crystal & symmetry & system & method & remark & result \\
\hline
AsS & C2/m & - & rVV10 & - & density of states within about 0.2 eV of the Fermi level 0.091 states/eV per atom \\
Ge4LaMn4Y & P4/mmm & - & r2SCAN meta-GGA & - & states at the Fermi level per eV per atom of its element (La 5d) 1.15; states at the Fermi level per eV per atom of its element (La 4f) 0.059; states at the Fermi level per eV per atom of its element (Y 4d) 0.30; states at the Fermi level per eV per atom of its element (Mn 3d) 0.52; states at the Fermi level per eV per atom of its element (Ge 4s) 0.030; states at the Fermi level per eV per atom of its element (Ge 4p) 0.17 \\
CaLa3Zn2 & P4/mmm & - & r2SCAN meta-GGA & - & states at the Fermi level 0.66 per eV per atom \\
Al3As4In & P-43m & holes & r2SCAN + SOC & - & Seebeck coefficient at 600 K (doping 1e+18 per cm³) 623 μV/K; Seebeck coefficient at 600 K (doping 1e+19 per cm³) 426 μV/K; Seebeck coefficient at 600 K (doping 1e+20 per cm³) 238 μV/K; Seebeck coefficient at 600 K (doping 1e+21 per cm³) 99 μV/K \\
Th2Pd2In & P4/mbm & - & r2SCAN meta-GGA & - & volume 24.0 Å³/atom \\
β-Ga2O3 & - & complex of Ca on the Ga site and Li in an interstitial position & PBE0 & - & binding energy (positive if they attract) (Ca_Ga(0) + Li_i(+1) → Ca_Ga–Li_i(+1)) 0.31 eV; binding energy (positive if they attract) (Ca_Ga(-1) + Li_i(+1) → Ca_Ga–Li_i(0)) 0.58 eV \\
Cd2P4SiSn & I-4 & vacant Sn site & r2SCAN with HSE06 band edges & further charges may be stable & transition level above valence band (-3/-4) 1.68 eV; transition level below conduction band (-3/-4) 0.28 eV \\
Ag(NO3)2 & C2/c & - & r2SCAN+rVV10 & - & elastic constant (C46) 6.2 GPa \\